{"compound": "trigonal PdAu2CuIn2", "space_group": "P3m1, no. 156", "method": "DFT-PBEsol", "ρ [g/cm³]": 12.95, "average distance from each atom to its closest neighbor [angstrom]": 2.691, "cell length a [angstrom]": 4.574, "c [angstrom]": 5.616, "⟨d_NN⟩ (Pd site, 11-fold coordination) [angstrom]": 2.860}
{"compound": "triclinic Zn2ScF7", "space_group": "P-1, no. 2", "system": "spin polarization neglected", "method": "DFT-r2SCAN", "ρ [g/cm³]": 4.24, "cohesive energy per atom [eV/atom]": 4.54}
{"compound": "orthorhombic EuNbO3", "method": "DFT-r2SCAN", "ρ [g/cm³]": 7.51}
{"compound": "orthorhombic MnFe5Co2", "space_group": "Pmmm, no. 47", "method": "DFT-r2SCAN", "ρ [g/cm³]": 8.004, "average distance from each atom to its closest neighbor [angstrom]": 2.453, "cell length a [angstrom]": 4.020, "b-axis length [angstrom]": 4.094, "c [angstrom]": 5.698, "⟨d_NN⟩ (Co site, 14-fold coordination) [angstrom]": 2.643}
{"compound": "a-As25Te57Se18", "method": "r2SCAN+rVV10", "remark": "a learned potential made the glass", "mass density [g/cm³]": 5.30}
{"compound": "tetragonal ordered InP0.25Sb0.75", "space_group": "I-42m, no. 121", "method": "DFT-r2SCAN", "ρ [g/cm³]": 5.453, "average distance from each atom to its closest neighbor [angstrom]": 2.680, "cell length a [angstrom]": 6.392, "c [angstrom]": 12.75, "⟨d_NN⟩ (P site, 4-fold coordination) [angstrom]": 2.592}
{"compound": "NaMn3(CO3)4", "space_group": "P-1", "method": "r2SCAN+U", "ρ [g/cm³]": 3.43, "formation energy ΔE_cp relative to the most competing phases [meV/atom]": 2}
{"compound": "tetragonal Ru2PtAl3", "space_group": "P4/mmm, no. 123", "method": "DFT-r2SCAN", "ρ [g/cm³]": 9.772, "average distance from each atom to its closest neighbor [angstrom]": 2.566, "cell length a [angstrom]": 3.019, "c [angstrom]": 8.912, "⟨d_NN⟩ (Ru site, 8-fold coordination) [angstrom]": 2.567}